ScCo2Ga in #123
functional: r2SCAN meta-GGA
solar absorptivity of the opaque material: 45 %
luminous transmittance of a 10 nm thick film: 17 %
bandwidth of hyperbolic dispersion: 0.00 eV
mean imaginary part of the interband dielectric function from 800 to 2500 nm: 35

ordered Hg0.25Cd0.75O in #31
functional: r2SCAN meta-GGA
solar absorptivity of the opaque material: 83 %
luminous transmittance of a 10 nm thick film: 77 %
bandwidth of hyperbolic dispersion: 0.00 eV
mean imaginary part of the interband dielectric function from 800 to 2500 nm: 3.5

SrAgO2 in #123
functional: r2SCAN meta-GGA
solar absorptivity of the opaque material: 53 %
luminous transmittance of a 10 nm thick film: 89 %
bandwidth of hyperbolic dispersion: 1.74 eV
mean imaginary part of the interband dielectric function from 800 to 2500 nm: 0.06

NaSbPo2 in #15
functional: r2SCAN+rVV10
solar absorptivity of the opaque material: 48 %
luminous transmittance of a 10 nm thick film: 17 %
bandwidth of hyperbolic dispersion: 0.00 eV
mean imaginary part of the interband dielectric function from 800 to 2500 nm: 12

CaEu2Cu2O6 in #15
functional: r2SCAN+U
solar absorptivity of the opaque material: 85 %
luminous transmittance of a 10 nm thick film: 90 %
bandwidth of hyperbolic dispersion: 0.00 eV
mean imaginary part of the interband dielectric function from 800 to 2500 nm: 3.9

Sr2Ge in P63/mmc
functional: r2SCAN meta-GGA
solar absorptivity of the opaque material: 55 %
luminous transmittance of a 10 nm thick film: 24 %
bandwidth of hyperbolic dispersion: 0.00 eV
mean imaginary part of the interband dielectric function from 800 to 2500 nm: 7.3

BaGaBi in #186
functional: r2SCAN+rVV10
solar absorptivity of the opaque material: 53 %
luminous transmittance of a 10 nm thick film: 25 %
bandwidth of hyperbolic dispersion: 0.00 eV
mean imaginary part of the interband dielectric function from 800 to 2500 nm: 19

Hf2Rh5P in #55
functional: r2SCAN meta-GGA
solar absorptivity of the opaque material: 46 %
luminous transmittance of a 10 nm thick film: 18 %
bandwidth of hyperbolic dispersion: 0.00 eV
mean imaginary part of the interband dielectric function from 800 to 2500 nm: 35

TaNbP2 in Imm2
functional: r2SCAN meta-GGA
solar absorptivity of the opaque material: 50 %
luminous transmittance of a 10 nm thick film: 22 %
bandwidth of hyperbolic dispersion: 0.00 eV
mean imaginary part of the interband dielectric function from 800 to 2500 nm: 27

ZrSiP2 in #6
functional: r2SCAN meta-GGA
solar absorptivity of the opaque material: 51 %
luminous transmittance of a 10 nm thick film: 23 %
bandwidth of hyperbolic dispersion: 0.00 eV
mean imaginary part of the interband dielectric function from 800 to 2500 nm: 17

SrMnFeP2 in #119
functional: r2SCAN meta-GGA
solar absorptivity of the opaque material: 60 %
luminous transmittance of a 10 nm thick film: 34 %
bandwidth of hyperbolic dispersion: 0.00 eV
mean imaginary part of the interband dielectric function from 800 to 2500 nm: 11

Cs3Sn2I9 in #164
functional: r2SCAN+rVV10
solar absorptivity of the opaque material: 82 %
luminous transmittance of a 10 nm thick film: 88 %
bandwidth of hyperbolic dispersion: 0.21 eV
mean imaginary part of the interband dielectric function from 800 to 2500 nm: 3.9

ordered ZrAsTe0.5S0.5 in #44
functional: r2SCAN meta-GGA
solar absorptivity of the opaque material: 53 %
luminous transmittance of a 10 nm thick film: 31 %
bandwidth of hyperbolic dispersion: 0.00 eV
mean imaginary part of the interband dielectric function from 800 to 2500 nm: 21

Ba2ZrO3 in #71
functional: r2SCAN meta-GGA
solar absorptivity of the opaque material: 74 %
luminous transmittance of a 10 nm thick film: 65 %
bandwidth of hyperbolic dispersion: 0.00 eV
mean imaginary part of the interband dielectric function from 800 to 2500 nm: 7.6

Tl3RhO3 in #11
functional: r2SCAN+rVV10
solar absorptivity of the opaque material: 68 %
luminous transmittance of a 10 nm thick film: 49 %
bandwidth of hyperbolic dispersion: 0.00 eV
mean imaginary part of the interband dielectric function from 800 to 2500 nm: 6.3

AgZn2GaSe4 in Pm
functional: r2SCAN meta-GGA
solar absorptivity of the opaque material: 77 %
luminous transmittance of a 10 nm thick film: 77 %
bandwidth of hyperbolic dispersion: 0.00 eV
mean imaginary part of the interband dielectric function from 800 to 2500 nm: 0.74

TiSeS in #10
functional: r2SCAN+rVV10
solar absorptivity of the opaque material: 60 %
luminous transmittance of a 10 nm thick film: 43 %
bandwidth of hyperbolic dispersion: 0.00 eV
mean imaginary part of the interband dielectric function from 800 to 2500 nm: 12